We ran rVV10 on C<sub>5</sub>H<sub>5</sub>ClIP [P2<sub>1</sub>/m] and found that its unit cell volume is 410.1 Å³, its number of formula units Z is 2 and its volume per atom is 15.77 Å³.
When ScAl<sub>3</sub>Ir<sub>2</sub>CoNi [Cm] is calculated with r2SCAN, the unit-cell volume (16 atoms) is 215.2 Å³.
When Zr2Ti3N5 [R-3m] is calculated with PET-OMat-S (machine-learned potential), the cell volume (hexagonal axes) is 319.2 Å³ and the number of formula units Z is 3.
We ran r2SCAN on NaCu3Re4O12 [Im-3] and found that its cell volume V (Z = 2) is 417.2 Å³.
We ran rigid-ion Morse (force field) on GeO2 [Pbca] and found that its unit-cell volume (Z = 8) is 232.6 Å³.
When ZrHfO<sub>4</sub> [Pc] is calculated with r2SCAN, the unit cell volume is 139.2 Å³, the number of atoms in the cell is 12 and the volume per atom is 11.60 Å³.
When Cd2Hg2ZnSe5 [I-4m2] is calculated with PBEsol, the unit cell volume (20 atoms) is 546.3 Å³.
We ran r2SCAN+U on K<sub>4</sub>Cu<sub>3</sub>CdF<sub>12</sub> [Im-3m] and found that its volume of the unit cell is 556.4 Å³ and its number of formula units Z is 2.
We ran optB88-vdW on B2 NiAl [Pm-3m] and found that its unit cell volume is 24.09 Å³ and its number of formula units Z is 1.
We ran PBEsol on CoSe [P6<sub>3</sub>/mmc] and found that its unit-cell volume is 56.02 Å³ and its number of atoms in the cell is 4.
We ran r2SCAN+rVV10 on SrAu<sub>2</sub>S<sub>2</sub> [I4<sub>1</sub>/amd] and found that its unit cell volume is 474.4 Å³, its number of atoms in the cell is 20 and its volume per atom is 23.72 Å³.
When Mg3CoO4 [R-3m] is calculated with r2SCAN+U, the unit cell volume (hexagonal axes, Z = 3) is 225.4 Å³ and the volume per atom is 9.390 Å³.
We ran LDA on LiCaIrH<sub>6</sub> [F-43m] and found that its conventional cell volume is 320.8 Å³ and its number of atoms in the cell is 36.
When wurtzite AlAs [P63mc] is calculated with PBEsol+D3, the volume of the conventional unit cell is 91.78 Å³ and the number of formula units Z is 2.
We ran r2SCAN+SOC on In<sub>6</sub>Al<sub>2</sub>Sb<sub>5</sub>As<sub>3</sub> [Cm] and found that its unit cell volume (32 atoms) is 992.2 Å³ and its volume per atom is 31.01 Å³.
We ran r2SCAN+rVV10 on BeCN<sub>2</sub> [Cmc2<sub>1</sub>] and found that its cell volume V (16 atoms) is 119.8 Å³ and its volume per atom is 7.490 Å³.
We ran PBE on Hf3N4 [P2/m] and found that its volume of the unit cell (Z = 2) is 223.7 Å³ and its volume per atom is 15.98 Å³.
We ran PBEsol on MoWGe2Si2 [Cmmm] and found that its conventional cell volume is 169.2 Å³ and its number of formula units Z is 2.
When Tl2SiCl6 [Fm-3m] is calculated with MS2, the cell volume V (36 atoms) is 914.7 Å³.
When K<sub>2</sub>AuCl<sub>4</sub> [P4/mmm] is calculated with HSE06, the volume of the conventional unit cell (7 atoms) is 215.6 Å³.
When Tl<sub>2</sub>CdSnSe<sub>4</sub> [I-42m] is calculated with B3LYP, the unit-cell volume is 513.0 Å³, the number of formula units Z is 2 and the volume per atom is 32.06 Å³.
We ran PBEsol on TaNb<sub>5</sub>S<sub>8</sub> [Pm] and found that its cell volume V is 262.0 Å³, its number of formula units Z is 1 and its volume per atom is 18.72 Å³.
We ran PBE on C15 ZrMo2 [Fd-3m] and found that its cell volume V is 442.8 Å³ and its number of atoms in the cell is 24.
When TaTi<sub>5</sub>C<sub>3</sub> [R3] is calculated with PBEsol, the cell volume (hexagonal axes, Z = 3) is 349.9 Å³.
We ran r2SCAN on ScZrAu [Cmcm] and found that its unit-cell volume is 250.3 Å³, its number of atoms in the cell is 12 and its volume per atom is 20.86 Å³.
We ran PET-OMat-S+D3(BJ) (machine-learned potential) on CoGa2Se4 [I-42m] and found that its unit cell volume is 326.9 Å³, its number of atoms in the cell is 14 and its volume per atom is 23.35 Å³.
We ran r2SCAN on Ba<sub>2</sub>CuIrO<sub>6</sub> [I4/m] and found that its unit cell volume is 266.4 Å³ and its number of atoms in the cell is 20.
We ran PET-OMat-S (machine-learned potential) on monoclinic Gd<sub>2</sub>O<sub>3</sub> [C2/m] and found that its cell volume V (Z = 6) is 442.4 Å³.
We ran PBE+rVV10L on NbWHf2Ge8 [Pmmm] and found that its unit cell volume is 203.0 Å³, its number of atoms in the cell is 12 and its volume per atom is 16.92 Å³.
We ran OFR2 on TaPt2 [Fd-3m] and found that its unit-cell volume is 389.2 Å³ and its number of atoms in the cell is 24.
When TaNi<sub>2</sub>B<sub>4</sub> [Immm] is calculated with PBEsol, the volume of the conventional unit cell (Z = 2) is 118.9 Å³ and the volume per atom is 8.491 Å³.
When Nb2SiP [P4mm] is calculated with rVV10, the unit cell volume is 64.88 Å³ and the number of atoms in the cell is 4.